Calculated properties

formula	symmetry	case	functional	result	lab value
In2Ga2As3Sb	Amm2, no. 38	-	HSE	lowest optical phonon at the zone centre (negative if imaginary) 39.32 cm⁻¹	-
Gd3YO	Pm-3m, no. 221	under 0.5 GPa	PET-OMat-S (machine-learned potential)	lowest optical phonon at the zone centre (negative if imaginary) 95.41 cm⁻¹	-
YCr2Ga2C	P4/mmm, no. 123	-	r²SCAN	lowest optical phonon at the zone centre (negative if imaginary) 136.2 cm⁻¹	-
Mg3Zn2O5	R-3m, no. 166	-	GGA-PBEsol	lowest optical phonon at the zone centre (negative if imaginary) 91.85 cm⁻¹; mean electronic relative permittivity 3.918; long-wavelength refractive index (mean over directions) 1.979; birefringence (extraordinary less ordinary index) -0.021	-
SrZrAs2O8	C2/m, no. 12	under 8 GPa	r²SCAN	lowest optical phonon at the zone centre (negative if imaginary) -66.17 cm⁻¹; mean electronic relative permittivity 3.350; long-wavelength refractive index (mean over directions) 1.830	-
NiAlP	F-43m, no. 216	-	GGA-PBEsol	lowest optical phonon at the zone centre (negative if imaginary) 260.0 cm⁻¹; electron-phonon coupling constant λ 0.181; electrons' mean free path at 300 K 13.95 nm	-
MoTaAlC	P-6m2, no. 187	-	MACE-MPA-0 (machine-learned potential)	lowest optical phonon at the zone centre (negative if imaginary) 62.04 cm⁻¹	-
TiNb5W2Al4	I4mm	+2.4% shear strain between [110] and [001]	r²SCAN	lowest optical phonon at the zone centre (negative if imaginary) 44.58 cm⁻¹	-
BaMgIn2	Fm-3m, no. 225	-	optPBE-vdW	lowest optical phonon at the zone centre (negative if imaginary) 64.49 cm⁻¹	-
Ca3NiAl3Si2	P-62m, no. 189	-	GGA-PBEsol	lowest optical phonon at the zone centre (negative if imaginary) 134.3 cm⁻¹; resistivity from phonons at 300 K (in the basal plane) 28.95 μΩ cm; resistivity from phonons at 300 K (along c) 47.76 μΩ cm; electron-phonon coupling constant λ 0.305; electrons' mean free path at 300 K 8.432 nm	-
Mg3Zn4S5Se2	R3m	-	PET-OMAD-S (machine-learned potential)	lowest optical phonon at the zone centre (negative if imaginary) 27.18 cm⁻¹; mean lattice thermal conductivity at 300 K 8.627 W/(m K); lattice thermal conductivity across the c axis at 300 K 9.942 W/(m K); lattice thermal conductivity along the c axis at 300 K 5.995 W/(m K); mean lattice thermal conductivity at 300 K with a single isotope of each element 9.040 W/(m K)	-
dizirconium silicide	I4/mcm, no. 140	under biaxial strain of -1.6% in the (001) plane	PET-OMat-S (machine-learned potential)	lowest optical phonon at the zone centre (negative if imaginary) 131.1 cm⁻¹	-
TiHfTaGe6	P2, no. 3	under 1.5 GPa	MACE-MPA-0 (machine-learned potential)	lowest optical phonon at the zone centre (negative if imaginary) 96.31 cm⁻¹	-
Cu2HgSnSTe3	Cm	at 3 GPa	GGA-PBEsol	lowest optical phonon at the zone centre (negative if imaginary) 31.69 cm⁻¹	-
ZrHf2S3Se3	P3m1, no. 156	constrained to the ZrPt2S3Se3 lattice	rVV10	lowest optical phonon at the zone centre (negative if imaginary) 35.90 cm⁻¹	-
VIrCo	P63/mmc, no. 194	under biaxial strain of -1.5% in the (0001) plane	r²SCAN	lowest optical phonon at the zone centre (negative if imaginary) 133.8 cm⁻¹	-
BaCu3O4	Cmmm, no. 65	-	GGA-PBEsol	lowest optical phonon at the zone centre (negative if imaginary) 104.1 cm⁻¹	-
rock-salt CaO	Fm-3m	-0.8% uniaxial strain along [110]	LDA	lowest optical phonon at the zone centre (negative if imaginary) 285.6 cm⁻¹; mean electronic relative permittivity 3.883; long-wavelength refractive index (mean over directions) 1.971	unstrained CaO (lime, Fm-3m): refractive index = 1.838 (at 589 nm); unstrained CaO (rock salt, Fm-3m): electronic permittivity = 3.4
ZrSn2O6	P-31m, no. 162	-	MACE-MPA-0 (machine-learned potential)	lowest optical phonon at the zone centre (negative if imaginary) 105.0 cm⁻¹	-
KGaSnS4	I-4	+0.75% biaxial strain in the (001) plane	GGA-PBEsol	lowest optical phonon at the zone centre (negative if imaginary) 67.79 cm⁻¹; mean electronic relative permittivity 4.897; long-wavelength refractive index (mean over directions) 2.213; birefringence (extraordinary less ordinary index) -0.063	-
LiIrSe2	P-3m1	-	GGA-PBEsol	lowest optical phonon at the zone centre (negative if imaginary) 187.9 cm⁻¹	-
Sr2NiO3I	P4/nmm	-	GGA-PBEsol	lowest optical phonon at the zone centre (negative if imaginary) 33.12 cm⁻¹	-
Ga3BN3P	P3m1	-	r²SCAN	lowest optical phonon at the zone centre (negative if imaginary) 102.8 cm⁻¹	-
CaMgPH	R-3m	-1% biaxial strain in the (11-20) plane	MACE-MPA-0 (machine-learned potential)	lowest optical phonon at the zone centre (negative if imaginary) 117.7 cm⁻¹	-
ZrNi2Cu3	P6/mmm, no. 191	-	SOGGA	lowest optical phonon at the zone centre (negative if imaginary) 37.75 cm⁻¹	-
two-layer pseudowollastonite (monocalcium silicate)	-	biaxially strained by +2% in the (001) plane, cell otherwise fixed	r²SCAN	lowest optical phonon at the zone centre (negative if imaginary) 55.79 cm⁻¹; mean electronic relative permittivity 2.681; long-wavelength refractive index (mean over directions) 1.637	unstrained CaSiO3 (pseudowollastonite, C2/c): refractive index = 1.611 (at 589 nm)
Au2InGaS4	I-4, no. 82	-	optB88-vdW	lowest optical phonon at the zone centre (negative if imaginary) -34.79 cm⁻¹	-
LaZrC	Pmmn, no. 59	-	PET-OMat-S (machine-learned potential)	lowest optical phonon at the zone centre (negative if imaginary) 81.74 cm⁻¹	-
Fe3Mn2PdNi6	Pmm2, no. 25	-	MACE-MPA-0 (machine-learned potential)	lowest optical phonon at the zone centre (negative if imaginary) 97.91 cm⁻¹	-
LiNCO	R3m	-	GGA-PBEsol	lowest optical phonon at the zone centre (negative if imaginary) 80.43 cm⁻¹; mean electronic relative permittivity 2.560; long-wavelength refractive index (mean over directions) 1.600; birefringence (extraordinary less ordinary index) 0.327	-
fluorite-type AuIn2	-	-	optB88-vdW	lowest optical phonon at the zone centre (negative if imaginary) 107.8 cm⁻¹	-
CaLaIrGa	Amm2, no. 38	-	HSE	lowest optical phonon at the zone centre (negative if imaginary) 82.23 cm⁻¹	-